[r2SCAN+U] monoclinic CrPt2O6 [C2/m] (remark: the magnetic order is undecided): net magnetic moment = 2.05 μB/formula unit
[r2SCAN+rVV10] orthorhombic Pb2CuCs3Ge2 [Pmmn]: net magnetic moment = 0.00 μB/formula unit
[r2SCAN] orthorhombic CoTa3B2 [Amm2]: net magnetic moment = 0.00 μB/formula unit
[r2SCAN+U] tetragonal Fe2Rb2O5 [P4/nmm] (remark: the magnetic order is undecided): net magnetic moment = 0.00 μB/formula unit
[PBE] corderoite (Hg3S2Cl2) [I213]: net magnetic moment = 0.00 μB/formula unit
[r2SCAN] Fe2AgIn3 [P4/mmm] (remark: another spin order may be lower): net magnetic moment = 4.81 μB/formula unit
[r2SCAN+D3] ScRh3 [Pm-3m]: net magnetic moment = 0.00 μB/formula unit
[r2SCAN] TiSn3O8 [Immm]: net magnetic moment = 0.00 μB/formula unit